First-principles data

At the r²SCAN level, intermetallic MgCdPt₂In₂ (space group #115) (remark: doubtful: the k-mesh, or the interpolation on it, may be too coarse) shows a lattice constant a of 4.504 Å and a lattice constant c of 6.324 Å.
According to r2SCAN with HSE06 band edges, Ti on Ta's site in wolframite InTaO4 (space group P2/c) has a transition level above valence band (+3/+2) of 0.66 eV, a transition level below conduction band (+3/+2) of 4.64 eV, a transition level above valence band (0/-1) of 1.11 eV and a transition level below conduction band (0/-1) of 4.19 eV.
According to r2SCAN+SOC, holes in BeAl2SiN4 (space group I-42m) has a highest power factor over relaxation time (300 K) of 51 ×10¹⁰ W/(m K² s), a highest power factor over relaxation time (600 K) of 100 ×10¹⁰ W/(m K² s) and a highest power factor over relaxation time (900 K) of 120 ×10¹⁰ W/(m K² s).
According to DFT-LDA, a (101̄0)-oriented surface of Ca₃Ag₃As₂Sb (space group #189) (t_film = 18.7 Å) (remark: doubtful: it includes the strain energy of another functional's geometry) has a surface energy of 1.06 J/m2.
According to HSE, the (010) surface of MgZnSe2 (space group Pmn21) (ending in ZnSe over ZnSe, from the bulk band edges) has a surface ionization energy of 6.71 eV.
At the r²SCAN level, Li₂Ga₂GeS₆ (space group #43) shows an elastic constant (C44) of 12.4 GPa, an elastic constant (C55) of 22.1 GPa and an elastic constant (C66) of 19.4 GPa.
According to PET-OMat-S (machine-learned potential), palladium carbide (Pd₃C) (space group #167) has a formation energy of 0.14 eV/atom.
According to HSE, Pb₄CdS₃Se₂ (space group #160) (+0.75% biaxial strain parallel to (112̄0)) has a lattice constant c of 51.88 Å, a density of 7.505 g/cm³, a mean distance to the nearest neighbour of 2.927 Å, a shortest distance from Cd to its first shell of neighbours of 2.776 Å, a longest distance from Cd to its first shell of neighbours of 2.922 Å and a strain normal to the (11-20) plane of -0.786 %.
According to r2SCAN+SOC, electrons in Y4MgSe7 (space group Cm) (remark: The undoped crystal's own electrons and holes change the coefficient by 10 μV/K or more up to 10¹⁸ per cm³ at 900 K, and the second set's often at heavier doping and lower temperature too. Those values hang on the gap, and on giving electrons and holes the same relaxation time. r2SCAN usually makes a gap too narrow. HSE06 gives these bands a gap of 1.31 eV) has a Seebeck coefficient at 300 K (doping 1e+18 per cm³) of -461 μV/K, a Seebeck coefficient at 300 K (doping 1e+19 per cm³) of -267 μV/K and a Seebeck coefficient at 300 K (doping 1e+20 per cm³) of -99 μV/K.
At the r²SCAN level, Ca2Pd3Sn2 (space group C2/m) shows a formation energy of -0.72 eV/atom.
At the HSE level, a (010)-oriented surface of mercury thallium tin iodide (HgTl₂SnI₄) (space group #12) (t_film = 7.0 Å) shows a surface ionization energy of 5.66 eV.
At the MACE-MPA-0 (machine-learned potential) level, a Se dopant on a P site (Se_P) (3-fold site) in cesium cadmium indium phosphide (CsCdInP₂) (space group #12) (1 in every 12 substituted) shows a substitution energy of -1.11 eV.